Simulation summary

## Zn<sub>3</sub>S<sub>2</sub>Se in P3m1
PBE+D3(BJ) results
unit-cell volume (6 atoms): 123.8 Å³

## SnCdAg<sub>2</sub>SSe<sub>3</sub> in Cm
r²SCAN50 results
cell volume: 428.6 Å³
number of atoms in the cell: 16
volume per atom: 26.79 Å³

## WSb2O8 in Cmcm
r²SCAN+rVV10 results
unit-cell volume (Z = 4): 596.6 Å³
volume per atom: 13.56 Å³

## TiZnCu<sub>2</sub>S<sub>4</sub> in I-4
DFT-r2SCAN results
cell volume V (Z = 2): 330.1 Å³
volume per atom: 20.63 Å³

## Ta6Co16Si7 in Fm-3m
DFT-r2SCAN results
unit cell volume (116 atoms): 1376 Å³
volume per atom: 11.86 Å³

## NbSnSrN<sub>3</sub> in P4/nmm
DFT-r2SCAN results
volume of the unit cell: 196.6 Å³
number of formula units Z: 2
volume per atom: 16.38 Å³

## Na<sub>5</sub>RbP<sub>2</sub> in Immm
LAK results
unit-cell volume: 472.5 Å³
number of formula units Z: 2

## GaNaS<sub>2</sub> in P-3m1
DFT-PBEsol results
conventional cell volume: 73.89 Å³
number of formula units Z: 1
volume per atom: 18.47 Å³

## HgCd<sub>3</sub>SeTe<sub>3</sub> in R3m
DFT-r2SCAN results
unit cell volume (hexagonal axes, 24 atoms): 808.4 Å³

## Cu<sub>2</sub>BeBr<sub>4</sub> in I-42m
GFN1-xTB (tight binding) results
volume of the conventional unit cell: 355.3 Å³
number of atoms in the cell: 14

## Ga<sub>2</sub>FeLa in Cmmm
DFT-r2SCAN results
volume of the unit cell (Z = 4): 335.8 Å³

## MgBaGe in P2<sub>1</sub>3
SevenNet-l3i5 (machine-learned potential) results
unit cell volume: 416.4 Å³
number of formula units Z: 4

## B2 RuTi
DFT-r2SCAN results
volume of the unit cell (Z = 1): 28.84 Å³

## ZnPtY<sub>2</sub>O<sub>6</sub> in R-3
DFT-PBEsol results
unit cell volume (hexagonal axes, 30 atoms): 354.7 Å³

## C<sub>8</sub>H<sub>6</sub>IN<sub>3</sub> in Pna2<sub>1</sub>
r²SCAN+rVV10 results
volume of the conventional unit cell (72 atoms): 846.0 Å³

## Al<sub>3</sub>NiHf in Pnma
DFT-r2SCAN results
unit cell volume (20 atoms): 311.6 Å³
volume per atom: 15.58 Å³